Simulation summary

Task: estimate the DFT (PBEsol) result for In3Al4P3As4 (space group R3m).
Answer: unit-cell volume (hexagonal axes) 1003 Å³ and number of atoms in the cell 42

Q: What does r2SCAN meta-GGA give for trigonal Ga₈Bi₄As₃Sb (space group P3m1)?
A: The volume of the unit cell is 448.8 Å³ and the number of formula units Z is 1.

Q: What does r2SCAN+rVV10 give for monoclinic Li₂PaI₈ (space group C2/m)?
A: The cell volume V (Z = 2) is 920.5 Å³.

Q: What does DFT (PBEsol) give for rhombohedral CrSnO₃ (space group R3) (remark: not the ground state)?
A: The volume of the unit cell (hexagonal axes) is 330.4 Å³ and the number of formula units Z is 6.

Q: What does r2SCAN meta-GGA give for Hf6CN3 (space group Pm)?
A: The unit cell volume (10 atoms) is 140.8 Å³.

Task: estimate the DFT (PBEsol) result for monoclinic BeCuGaSe₃ (space group Cm).
Answer: unit cell volume 238.5 Å³ and number of formula units Z 2

Task: estimate the DFT (PBE) result for monoclinic WMoSi₄ (space group C2/m).
Answer: unit cell volume (12 atoms) 163.6 Å³ and volume per atom 13.63 Å³

Task: estimate the r2SCAN meta-GGA result for monoclinic La₂FeRhO₆ (space group P2₁/c).
Answer: volume of the unit cell 245.8 Å³ and number of formula units Z 2

Task: estimate the SOGGA result for monoclinic Sn₄SiGe₃ (space group Cm).
Answer: cell volume V 444.2 Å³, number of formula units Z 2 and volume per atom 27.77 Å³

Task: estimate the r2SCAN meta-GGA result for orthorhombic TiTaN₃ (space group Pnma).
Answer: volume of the unit cell 213.8 Å³ and number of atoms in the cell 20

Task: estimate the DFT (PBEsol) result for orthorhombic AgCuGa₂Se₄ (space group Amm2).
Answer: unit-cell volume 366.4 Å³ and number of atoms in the cell 16

Task: estimate the DFT (PBE) result for monoclinic PdCl₂ (space group P2₁/c).
Answer: volume of the conventional unit cell 171.2 Å³ and number of atoms in the cell 6

Q: What does r2SCANh give for hcp Ti?
A: The unit cell volume (2 atoms) is 34.46 Å³.

Task: estimate the DFT (PBE) result for GdO (space group R3m).
Answer: conventional cell volume (hexagonal axes) 117.0 Å³, number of atoms in the cell 6 and volume per atom 19.51 Å³

Q: What does PET-MAD-S 1.6 (machine-learned potential) give for SnGeSb4Se8 (space group Cm)?
A: The volume of the conventional unit cell is 814.8 Å³ and the number of atoms in the cell is 28.

Task: estimate the DFT (PBE) result for TaNbCo6 (space group P4/mmm).
Answer: unit-cell volume 95.79 Å³ and number of formula units Z 1

Q: What does LAK give for wurtzite AlP (space group P6₃mc)?
A: The volume of the unit cell is 83.11 Å³ and the number of atoms in the cell is 4.

Q: What does r2SCAN meta-GGA give for weberite-type La3TaO7 (space group Cmcm)?
A: The unit cell volume is 660.0 Å³, the number of atoms in the cell is 44 and the volume per atom is 15.00 Å³.

Q: What does PET-OMat-S (machine-learned potential) give for tetragonal Zr₃Ga₂ (space group P4/mbm)?
A: The volume of the unit cell is 201.0 Å³ and the number of formula units Z is 2.

Task: estimate the r2SCAN+U result for monoclinic BaV₄O₉ (space group P2/c).
Answer: cell volume 336.8 Å³ and number of atoms in the cell 28

Q: What does r2SCAN+rVV10 give for trigonal BiPtS₃ (space group P3)?
A: The unit cell volume is 1697 Å³, the number of formula units Z is 15 and the volume per atom is 22.63 Å³.

Q: What does r2SCAN meta-GGA give for hexagonal MgPtSn (space group P6̄2m)?
A: The volume of the unit cell (Z = 3) is 172.5 Å³.

Q: What does PET-OMat-S (machine-learned potential) give for Ag2InBi2 (space group P21/m)?
A: The unit cell volume is 266.9 Å³ and the number of atoms in the cell is 10.

Q: What does optPBE-vdW give for BaAuAgGe2 (space group F222)?
A: The conventional cell volume is 475.5 Å³ and the number of formula units Z is 4.